Calculated properties

With r2SCAN, we obtain for orthorhombic Ga4NiY (Cmcm, #63) a resistivity temperature coefficient α at room temperature of 0.35 % per K, a ρ(77 K) of 3.9 μΩ cm, a 8 nm wire resistivity at room temperature along the best of three axes of 31 μΩ cm, a current-weighted carrier mean free path ℓ (300 K) of 7.8 nm, a Drude relaxation time at room temperature of 9.7 fs and an electronic thermal conductivity from the Wiedemann–Franz law at room temperature of 34 W m-1 K-1.

With r2SCAN, we obtain for trigonal AlLaSi2 (P-3m1, #164) a resistivity temperature coefficient α at room temperature of 0.40 % per K, a ρ(77 K) of 3.4 μΩ cm, a 8 nm wire resistivity at room temperature along the best of three axes of 35 μΩ cm, a current-weighted carrier mean free path ℓ (300 K) of 8.9 nm, a Drude relaxation time at room temperature of 12 fs and an electronic thermal conductivity from the Wiedemann–Franz law at room temperature of 25 W m-1 K-1.

With r2SCAN, we obtain for tetragonal AuBaSn3 (I4mm, #107) a resistivity temperature coefficient α at room temperature of 0.34 % per K, a ρ(77 K) of 4.2 μΩ cm, a 8 nm wire resistivity at room temperature along the best of three axes of 32 μΩ cm, a current-weighted carrier mean free path ℓ (300 K) of 13 nm, a Drude relaxation time at room temperature of 12 fs and an electronic thermal conductivity from the Wiedemann–Franz law at room temperature of 37 W m-1 K-1.

With PBEsol + spin-orbit coupling, we obtain for tetragonal SiTa2 (I4/mcm, #140) a resistivity temperature coefficient α at room temperature of 0.36 % per K, a ρ(77 K) of 6.8 μΩ cm, a 8 nm wire resistivity at room temperature along the best of three axes of 48 μΩ cm, a current-weighted carrier mean free path ℓ (300 K) of 7.2 nm, a Drude relaxation time at room temperature of 16 fs and an electronic thermal conductivity from the Wiedemann–Franz law at room temperature of 18 W m-1 K-1.

With r2SCAN, we obtain for hexagonal BNi6P2 (P-62m, #189) a resistivity temperature coefficient α at room temperature of 0.39 % per K, a ρ(77 K) of 1.6 μΩ cm, a 8 nm wire resistivity at room temperature along the best of three axes of 31 μΩ cm, a current-weighted carrier mean free path ℓ (300 K) of 16 nm, a Drude relaxation time at room temperature of 28 fs and an electronic thermal conductivity from the Wiedemann–Franz law at room temperature of 62 W m-1 K-1.

Calculations on tetragonal B2CRh2Y (I4/mmm, #139) with r2SCAN yield a resistivity temperature coefficient α at room temperature of 0.41 % per K, a ρ(77 K) of 2.3 μΩ cm, a 8 nm wire resistivity at room temperature along the best of three axes of 31 μΩ cm, a current-weighted carrier mean free path ℓ (300 K) of 8.2 nm, a Drude relaxation time at room temperature of 12 fs and an electronic thermal conductivity from the Wiedemann–Franz law at room temperature of 40 W m-1 K-1.

With r2SCAN, we obtain for cubic Rh4SrY (F-43m, #216) a resistivity temperature coefficient α at room temperature of 0.35 % per K, a ρ(77 K) of 4.4 μΩ cm, a 8 nm wire resistivity at room temperature along the best of three axes of 43 μΩ cm, a current-weighted carrier mean free path ℓ (300 K) of 5.6 nm, a Drude relaxation time at room temperature of 9.6 fs and an electronic thermal conductivity from the Wiedemann–Franz law at room temperature of 29 W m-1 K-1.

Calculations on orthorhombic Ge4Ni4Pr3 (Immm, #71) with r2SCAN yield a resistivity temperature coefficient α at room temperature of 0.35 % per K, a ρ(77 K) of 9.7 μΩ cm, a 8 nm wire resistivity at room temperature along the best of three axes of 47 μΩ cm, a current-weighted carrier mean free path ℓ (300 K) of 3.2 nm, a Drude relaxation time at room temperature of 6.9 fs and an electronic thermal conductivity from the Wiedemann–Franz law at room temperature of 14 W m-1 K-1.

Calculations on orthorhombic Ge2Pt (Pnnm, #58) with PBEsol + spin-orbit coupling yield a resistivity temperature coefficient α at room temperature of 0.36 % per K, a ρ(77 K) of 4.8 μΩ cm, a 8 nm wire resistivity at room temperature along the best of three axes of 34 μΩ cm, a current-weighted carrier mean free path ℓ (300 K) of 7.7 nm, a Drude relaxation time at room temperature of 11 fs and an electronic thermal conductivity from the Wiedemann–Franz law at room temperature of 26 W m-1 K-1.

Calculations on tetragonal GePt2 (I4/mmm, #139) with PBEsol + spin-orbit coupling yield a resistivity temperature coefficient α at room temperature of 0.35 % per K, a ρ(77 K) of 1.5 μΩ cm, a 8 nm wire resistivity at room temperature along the best of three axes of 15 μΩ cm, a current-weighted carrier mean free path ℓ (300 K) of 21 nm, a Drude relaxation time at room temperature of 16 fs and an electronic thermal conductivity from the Wiedemann–Franz law at room temperature of 100 W m-1 K-1.

Calculations on hexagonal AuC2GaV4 (P-6m2, #187) with PBEsol + spin-orbit coupling yield a resistivity temperature coefficient α at room temperature of 0.43 % per K, a ρ(77 K) of 1.8 μΩ cm, a 8 nm wire resistivity at room temperature along the best of three axes of 26 μΩ cm, a current-weighted carrier mean free path ℓ (300 K) of 8.5 nm, a Drude relaxation time at room temperature of 23 fs and an electronic thermal conductivity from the Wiedemann–Franz law at room temperature of 37 W m-1 K-1.

Calculations on orthorhombic Ge2RhY (Immm, #71) with r2SCAN yield a resistivity temperature coefficient α at room temperature of 0.35 % per K, a ρ(77 K) of 6.4 μΩ cm, a 8 nm wire resistivity at room temperature along the best of three axes of 23 μΩ cm, a current-weighted carrier mean free path ℓ (300 K) of 7.8 nm, a Drude relaxation time at room temperature of 13 fs and an electronic thermal conductivity from the Wiedemann–Franz law at room temperature of 20 W m-1 K-1.

Calculations on CaIn (I4/mmm) with r2SCAN yield a resistivity temperature coefficient α at room temperature of 0.35 % per K, a ρ(77 K) of 5.1 μΩ cm, a 8 nm wire resistivity at room temperature along the best of three axes of 19 μΩ cm, a current-weighted carrier mean free path ℓ (300 K) of 9.3 nm, a Drude relaxation time at room temperature of 12 fs and an electronic thermal conductivity from the Wiedemann–Franz law at room temperature of 29 W m-1 K-1.

With r2SCAN, we obtain for tetragonal Ba2Bi (I4/mmm, #139) a resistivity temperature coefficient α at room temperature of 0.34 % per K, a ρ(77 K) of 30 μΩ cm, a 8 nm wire resistivity at room temperature along the best of three axes of 140 μΩ cm, a current-weighted carrier mean free path ℓ (300 K) of 6.1 nm, a Drude relaxation time at room temperature of 12 fs and an electronic thermal conductivity from the Wiedemann–Franz law at room temperature of 5.9 W m-1 K-1.

With PBEsol + spin-orbit coupling, we obtain for AlB2-type B2Hf (P6/mmm, #191) a resistivity temperature coefficient α at room temperature of 0.50 % per K, a ρ(77 K) of 0.43 μΩ cm, a 8 nm wire resistivity at room temperature along the best of three axes of 28 μΩ cm, a current-weighted carrier mean free path ℓ (300 K) of 47 nm, a Drude relaxation time at room temperature of 46 fs and an electronic thermal conductivity from the Wiedemann–Franz law at room temperature of 140 W m-1 K-1.

With r2SCAN, we obtain for hexagonal AsNdPd (P63/mmc, #194) a resistivity temperature coefficient α at room temperature of 0.35 % per K, a ρ(77 K) of 18 μΩ cm, a 8 nm wire resistivity at room temperature along the best of three axes of 120 μΩ cm, a current-weighted carrier mean free path ℓ (300 K) of 9.9 nm, a Drude relaxation time at room temperature of 14 fs and an electronic thermal conductivity from the Wiedemann–Franz law at room temperature of 8.2 W m-1 K-1.

With PBEsol + spin-orbit coupling, we obtain for β-LiSn a resistivity temperature coefficient α at room temperature of 0.35 % per K, a ρ(77 K) of 4.3 μΩ cm, a 8 nm wire resistivity at room temperature along the best of three axes of 45 μΩ cm, a current-weighted carrier mean free path ℓ (300 K) of 9.7 nm, a Drude relaxation time at room temperature of 10 fs and an electronic thermal conductivity from the Wiedemann–Franz law at room temperature of 33 W m-1 K-1.

With r2SCAN, we obtain for hexagonal AlPtZr (P-62m, #189) a resistivity temperature coefficient α at room temperature of 0.36 % per K, a ρ(77 K) of 11 μΩ cm, a 8 nm wire resistivity at room temperature along the best of three axes of 38 μΩ cm, a current-weighted carrier mean free path ℓ (300 K) of 3.3 nm, a Drude relaxation time at room temperature of 7.4 fs and an electronic thermal conductivity from the Wiedemann–Franz law at room temperature of 12 W m-1 K-1.

With r2SCAN, we obtain for tetragonal NiTi4Zn (P4/mmm, #123) a resistivity temperature coefficient α at room temperature of 0.37 % per K, a ρ(77 K) of 7.0 μΩ cm, a 8 nm wire resistivity at room temperature along the best of three axes of 51 μΩ cm, a current-weighted carrier mean free path ℓ (300 K) of 3.4 nm, a Drude relaxation time at room temperature of 9.6 fs and an electronic thermal conductivity from the Wiedemann–Franz law at room temperature of 16 W m-1 K-1.

With r2SCAN, we obtain for MoRu3 (P-6m2) a resistivity temperature coefficient α at room temperature of 0.37 % per K, a ρ(77 K) of 2.4 μΩ cm, a 8 nm wire resistivity at room temperature along the best of three axes of 22 μΩ cm, a current-weighted carrier mean free path ℓ (300 K) of 4.0 nm, a Drude relaxation time at room temperature of 5.5 fs and an electronic thermal conductivity from the Wiedemann–Franz law at room temperature of 41 W m-1 K-1.

With r2SCAN, we obtain for CuAl2-type NiTa2 (I4/mcm, #140) a resistivity temperature coefficient α at room temperature of 0.36 % per K, a ρ(77 K) of 6.9 μΩ cm, a current-weighted carrier mean free path ℓ (300 K) of 3.1 nm, a Drude relaxation time at room temperature of 7.7 fs, an electronic thermal conductivity from the Wiedemann–Franz law at room temperature of 18 W m-1 K-1 and a plasma energy ħω_p of 4.0 eV.

Calculations on tetragonal As2Pd2Pr (I4/mmm, #139) with r2SCAN yield a resistivity temperature coefficient α at room temperature of 0.34 % per K, a ρ(77 K) of 7.0 μΩ cm, a 8 nm wire resistivity at room temperature along the best of three axes of 38 μΩ cm, a current-weighted carrier mean free path ℓ (300 K) of 5.5 nm, a Drude relaxation time at room temperature of 7.3 fs and an electronic thermal conductivity from the Wiedemann–Franz law at room temperature of 22 W m-1 K-1.

Calculations on orthorhombic Sb3TeY4 (Pmmm, #47) with PBEsol + spin-orbit coupling yield a resistivity temperature coefficient α at room temperature of 0.36 % per K, a ρ(77 K) of 3.5 μΩ cm, a 8 nm wire resistivity at room temperature along the best of three axes of 37 μΩ cm, a current-weighted carrier mean free path ℓ (300 K) of 14 nm, a Drude relaxation time at room temperature of 19 fs and an electronic thermal conductivity from the Wiedemann–Franz law at room temperature of 36 W m-1 K-1.